Within r2SCAN+rVV10, Na2AgSb (Cmcm) is found to have an energy above hull of 0.0 meV/atom, a cohesive energy of 2.48 eV/atom, a density of 4.46 g/cm³ and a formation energy with spin-orbit coupling of -0.419 eV/atom.
Within r2SCAN+rVV10, triclinic C15H12ClFN2O5 (P-1) is found to have an energy above hull of 399 meV/atom, a cohesive energy of 4.95 eV/atom and a density of 1.69 g/cm³.
Within r2SCAN+rVV10, monoclinic gadolinium sesquichloride (C2/m) is found to have an energy above hull of 0.0 meV/atom, a cohesive energy of 4.70 eV/atom and a density of 5.26 g/cm³. When Gd2Cl3 (Cm) is measured, the density is 5.21 g/cm³ (single crystal, X-ray density, X-ray diffraction).
tetragonal AmCdBi2 (I4/mmm) was studied in r2SCAN+rVV10 (remark: One compound that might be among its lowest competing phases, Am21Cd4Bi18 (structure by analogy, space group C2/m, with 86 atoms in its primitive cell), went uncalculated, so the energy above the hull may be too low), where its energy above hull equals 0.0 meV/atom.
trigonal KTl3Be2F8 (P-3m1) was studied in DFT (r2SCAN), where its energy above hull equals 14 meV/atom, its cohesive energy equals 4.35 eV/atom, its density equals 5.92 g/cm³ and its formation energy with spin-orbit coupling equals -2.754 eV/atom.
Within DFT (r2SCAN), cubic Na3PoF (Pm-3m) is found to have an energy above hull of 4 meV/atom, a cohesive energy of 3.02 eV/atom, a density of 4.61 g/cm³ and a formation energy with spin-orbit coupling of -1.714 eV/atom.
Within r2SCAN+rVV10, monoclinic K4Sr2SnP4 (Cc) is found to have an energy above hull of 0.0 meV/atom, a cohesive energy of 3.08 eV/atom, a density of 2.86 g/cm³ and a formation energy with spin-orbit coupling of -0.781 eV/atom.
Within r2SCAN+U, trigonal InCrVF6 (P312) is found to have an energy above hull of 43 meV/atom and a density of 3.74 g/cm³.
Within DFT (r2SCAN), monoclinic LaSnF7 (P21) is found to have an energy above hull of 6 meV/atom, a cohesive energy of 4.99 eV/atom, a density of 4.29 g/cm³ and a formation energy with spin-orbit coupling of -3.509 eV/atom.
monoclinic Sc3Am(BO3)4 (C2) was studied in DFT (r2SCAN), where its energy above hull equals 6 meV/atom, its cohesive energy equals 6.87 eV/atom, its density equals 4.65 g/cm³ and its formation energy with spin-orbit coupling equals -3.214 eV/atom.
Within r2SCAN+U+rVV10, Sn2WF8 (C2/m) is found to have an energy above hull of 9 meV/atom and a density of 5.26 g/cm³.
Within r2SCAN+U, monoclinic RbCuPuCl5 (C2/c) is found to have an energy above hull of 53 meV/atom and a density of 3.82 g/cm³.
Within DFT (r2SCAN), trigonal BaIrTeO6 (P312) is found to have an energy above hull of 25 meV/atom, a cohesive energy of 4.75 eV/atom, a density of 6.57 g/cm³ and a formation energy with spin-orbit coupling of -1.595 eV/atom.
Within DFT (r2SCAN), Li2DyZrF8 (I-4) (remark: 4f levels left out) is found to have an energy above hull of 45 meV/atom, a density of 5.02 g/cm³ and a net moment without 4f moments of 1 μB per formula unit.
rhombohedral HoB6O9(OH)3 (R3c) was studied in DFT (r2SCAN) (remark: 4f levels left out), where its energy above hull equals 0.0 meV/atom and its density equals 3.39 g/cm³.
Within DFT (r2SCAN), RbAg2PO4 (I-42m) is found to have an energy above hull of 0.0 meV/atom, a cohesive energy of 4.27 eV/atom and a density of 5.50 g/cm³.